DFT (r2SCAN) run on Ru3CoAl4 (I4/mmm) finished: unit-cell volume = 205.1 Å³, number of formula units Z = 2
MACE-MPA-0+D3(BJ) (machine-learned potential) run on AlTiTaO6 (P42nm) finished: conventional cell volume = 187.5 Å³, number of atoms in the cell = 18, volume per atom = 10.42 Å³
DFT (r2SCAN) run on Y-Co-Ga compound Y4Co4Ga (C2/m) finished: unit cell volume (Z = 2) = 353.5 Å³
SevenNet-l3i5 (machine-learned potential) run on cesium iridium oxide (CsIrO2) (P-3m1) finished: unit cell volume (4 atoms) = 64.08 Å³
DFT (r2SCAN) run on Sc-Ru-Sn compound ScRu4Sn6 (I-42m) finished: unit cell volume (22 atoms) = 455.2 Å³
DFT (LDA) run on defect chalcopyrite mercury thiogallate finished: unit cell volume = 300.1 Å³, number of formula units Z = 2
EAM (force field) run on hcp silver finished: volume of the conventional unit cell = 34.20 Å³, number of atoms in the cell = 2, volume per atom = 17.10 Å³
DFT-PBEsol run on manganese aluminum arsenide (Mn2AlAs3) (P-6m2) finished: volume of the unit cell (Z = 1) = 99.24 Å³, volume per atom = 16.54 Å³
EAM (force field) run on Ag-Cu compound AgCu5 (Cmmm) finished: volume of the conventional unit cell (12 atoms) = 155.5 Å³
r²SCAN+rVV10 run on ordered Cs0.75Na0.25O2 (I-42m) finished: unit cell volume (24 atoms) = 491.5 Å³, volume per atom = 20.48 Å³
DFT (r2SCAN) run on Na-In-Pb compound Na2InPb (F-43m) finished: conventional cell volume = 435.0 Å³, number of formula units Z = 4
optPBE-vdW run on MgCoCuZn (Pmmm) finished: unit cell volume = 53.58 Å³, number of formula units Z = 1, volume per atom = 13.39 Å³